According to r²SCAN+rVV10, AgI (silver iodide) (space group #194) has a magnetization M of 0.00 Bohr magnetons per atom. At the r2SCAN level, Cd2CsAs2H (space group #107) shows a magnetization M of 0.00 Bohr magnetons per atom. At the r2SCAN level, Fe2NaO4 (space group #8) shows a magnetization M of 0.00 Bohr magnetons per atom. At the r2SCAN level, BaZr(BO3)2 (barium zirconium borate) (space group #11) shows a magnetization M of 0.00 Bohr magnetons per atom. According to PBE, chalcopyrite BeGeN2 has a magnetization M of 0.00 Bohr magnetons per atom. At the r²SCAN+rVV10 level, K6HCl3 (space group #156) shows a magnetization M of 0.00 Bohr magnetons per atom. According to r²SCAN+rVV10, GaFeCu2S4 (space group #5) has a magnetization M of 0.00 Bohr magnetons per atom. At the r²SCAN+U level, FeCo2Sb3O12 (space group #18) shows a magnetization M of 0.00 Bohr magnetons per atom. According to r²SCAN+rVV10, La2RhN3 (space group Immm) has a magnetization M of 0.00 Bohr magnetons per atom. According to r²SCAN+rVV10, Ni2SeBr2 (space group #194) has a magnetization M of 0.00 Bohr magnetons per atom. At the PBE level, VC2 (space group #191) (on the lattice of VB2) shows a magnetization M of 0.00 Bohr magnetons per atom. At the r²SCAN+rVV10 level, Cu4TeS3 (space group #215) shows a magnetization M of 0.00 Bohr magnetons per atom. According to PBE, CoSbS (cobalt antimony sulfide) (space group #198) has a magnetization M of 0.00 Bohr magnetons per atom. At the r²SCAN+rVV10 level, HfBiKS4 (space group #51) shows a magnetization M of 0.00 Bohr magnetons per atom. At the r2SCAN level, NaRh2NbO6 (space group C2/m) shows a magnetization M of 0.00 Bohr magnetons per atom. At the r2SCAN level, TlSb (thallium antimonide) (space group #225) shows a magnetization M of 0.00 Bohr magnetons per atom.